tetragonal ordered Hf0.5Ti1.5Zn [P4mm, tetragonal] / DFT-r2SCAN / reflectivity at 450 nm: 52 % / reflectivity at 550 nm: 60 % / reflectivity at 633 nm: 56 % / reflectivity at 650 nm: 56 %